First-principles data

According to r2SCAN+rVV10, CsTl2ZrBr8 in No. 10 has an energy above hull of 50 meV/atom, a cohesive energy of 3.31 eV/atom, a states at Fermi level of 0.04 per eV per atom, an unenhanced Sommerfeld coefficient of 1.3 mJ/(mol K²), a density of 5.33 g/cm³ and a formation energy with spin-orbit coupling of -1.331 eV/atom.

At the r2SCAN+rVV10 level, Sn8Te4Se3S in No. 166 shows an energy above hull of 38 meV/atom, a cohesive energy of 3.41 eV/atom, a states at Fermi level of 0.007 per eV per atom, an unenhanced Sommerfeld coefficient of 0.27 mJ/(mol K²), a density of 6.24 g/cm³ and a formation energy with spin-orbit coupling of -0.336 eV/atom.